Simulation summary

Within r²SCAN, InS (Pnnm) is found to have a square root of the per-axis mean-square displacement (MSD) of In at 0 K of 0.043 Å and a square root of the per-axis mean-square displacement (MSD) of S at 0 K of 0.053 Å.
AgCu2SbS4 (I-42m) was studied in r²SCAN, where its square root of the per-axis mean-square displacement (MSD) of Ag at 0 K equals 0.054 Å, its square root of the per-axis mean-square displacement (MSD) of Cu at 0 K equals 0.056 Å, its square root of the per-axis mean-square displacement (MSD) of Sb at 0 K equals 0.038 Å and its square root of the per-axis mean-square displacement (MSD) of S at 0 K equals 0.054 Å.
Zr3NiO (Cmcm) was studied in r²SCAN, where its square root of the per-axis mean-square displacement (MSD) of Zr at 0 K equals 0.036 Å, its square root of the per-axis mean-square displacement (MSD) of Ni at 0 K equals 0.047 Å and its square root of the per-axis mean-square displacement (MSD) of O at 0 K equals 0.054 Å.
Within r2SCAN+U, Cu2FeAlO4 (P-3m1) is found to have a square root of the per-axis mean-square displacement (MSD) of Cu at 0 K of 0.047 Å, a square root of the per-axis mean-square displacement (MSD) of Fe at 0 K of 0.039 Å, a square root of the per-axis mean-square displacement (MSD) of Al at 0 K of 0.043 Å and a square root of the per-axis mean-square displacement (MSD) of O at 0 K of 0.050 Å.
Ba2Zn2O2TeSe (P3m1) was studied in r²SCAN, where its square root of the per-axis mean-square displacement (MSD) of Ba at 0 K equals 0.039 Å, its square root of the per-axis mean-square displacement (MSD) of Zn at 0 K equals 0.049 Å, its square root of the per-axis mean-square displacement (MSD) of O at 0 K equals 0.061 Å, its square root of the per-axis mean-square displacement (MSD) of Te at 0 K equals 0.039 Å and its square root of the per-axis mean-square displacement (MSD) of Se at 0 K equals 0.044 Å.
YAB (YAl3(BO3)4) (R32) was studied in r²SCAN, where its square root of the per-axis mean-square displacement (MSD) of Y at 0 K equals 0.037 Å, its square root of the per-axis mean-square displacement (MSD) of Al at 0 K equals 0.042 Å, its square root of the per-axis mean-square displacement (MSD) of B at 0 K equals 0.049 Å and its square root of the per-axis mean-square displacement (MSD) of O at 0 K equals 0.052 Å.
GdPdP (P63/mmc) was studied in r²SCAN, where its square root of the per-axis mean-square displacement (MSD) of Gd at 0 K equals 0.035 Å, its square root of the per-axis mean-square displacement (MSD) of Pd at 0 K equals 0.039 Å and its square root of the per-axis mean-square displacement (MSD) of P at 0 K equals 0.052 Å.
Within r2SCAN+rVV10, CuC2O2N2H10Cl2 (P-1) is found to have a square root of the per-axis mean-square displacement (MSD) of N at 0 K of 0.067 Å, a square root of the per-axis mean-square displacement (MSD) of H at 0 K of 0.150 Å, a square root of the per-axis mean-square displacement (MSD) of Cu at 0 K of 0.052 Å, a square root of the per-axis mean-square displacement (MSD) of C at 0 K of 0.077 Å, a square root of the per-axis mean-square displacement (MSD) of O at 0 K of 0.071 Å and a square root of the per-axis mean-square displacement (MSD) of Cl at 0 K of 0.062 Å.